MACE-MPA-0+D3(BJ) (machine-learned potential) predicts that monoclinic Sr2SeI2 in C2/m has an average volume per atom of 37.6 A^3/atom. r2SCAN meta-GGA gives cubic Zn(NO3)2 (zinc dinitrate) in Pa-3 a frequency of the highest phonon mode of 1486 cm-1, a zone-center wavenumber ν_LO of the highest longitudinal mode of 1478 cm-1, an average phonon frequency ⟨ω⟩ of 559 cm-1, a Θ_D from the first moment of the phonon DOS of 1073 K, a width of the widest forbidden frequency range between phonon bands of 445 cm-1 and a zero-point energy of 104.0 meV atom⁻¹. r2SCAN meta-GGA predicts that rhombohedral VMnCo4Si2 in R-3m has a volume dependence of the magnetic moment, ∂ln m/∂ln V of 0.24 and a hydrostatic bulk modulus of 231 GPa. HSE06 hybrid DFT gives SrAg2SiSe2S2 in C2 a high-frequency dielectric constant of 5.84, a refractive index (RI) of 2.42, a refractive index anisotropy (Δn) of 0.224, a normal-incidence reflectivity from ε_∞ of 0.172 and an electronic part of the polarisability (α_el) of 27.8 Å³ per formula unit.